DFT results

MnPd5 (P-62m) | LDA (VWN) (remark: not the ground state) | net magnetization 0.8 μB per atom
Sc3Fe4Si4 (Immm) | r2SCAN | net magnetization 0.0 μB per atom
Ti2Cr3Mn (R-3m) | r2SCAN | net magnetization 0.0 μB per atom
C15 TiCo2 (Fd-3m) | r2SCAN | net magnetization 0.7 μB per atom
VFe14Si (Cmmm) | r2SCAN | net magnetization 2.1 μB per atom
perovskite YRuO3 | HSE06 | net magnetization 0.2 μB per atom
VFe6Al5 (C2/m) | r2SCAN | net magnetization 0.0 μB per atom
ThCrS3 (Pnma) | HSE06 (remark: not the ground state) | net magnetization 0.8 μB per atom
AgHf2O3(BO3) (Pc) | r2SCAN | net magnetization 0.0 μB per atom
Na4MgAlAs3 (P21/c) | r2SCAN | net magnetization 0.0 μB per atom
Cr4Al3 (I4/mmm) | r2SCAN (remark: doubtful) | net magnetization 0.2 μB per atom
Fe4Ni (R-3m) | r2SCAN | net magnetization 2.4 μB per atom; vs experiment: Fe0.8Ni0.2 (alloy): saturation moment per atom = 2.22 μB